Within r²SCAN, the Mössbauer hyperfine parameters of 119Sn in YCo4Sn2Ge4 in No. 121 is found to have a δ_IS (Sn, rel. to CaSnO3 or SnO2) of 1.81 mm/s, a quadrupole splitting ΔE_Q of Sn of -2.16 mm/s, an electric field gradient (EFG) V_zz at tin nuclei of 26.1 ×10²¹ V/m² and an asymmetry parameter of the electric field gradient at Sn of 0.00.

The Mössbauer hyperfine parameters of 119Sn in Sc4AuSnN in No. 63 was studied in r²SCAN, where its δ_IS (Sn, rel. to CaSnO3 or SnO2) equals 1.80 mm/s, its quadrupole splitting ΔE_Q of Sn equals 0.29 mm/s, its electric field gradient (EFG) V_zz at tin nuclei equals -3.51 ×10²¹ V/m² and its asymmetry parameter of the electric field gradient at Sn equals 0.07.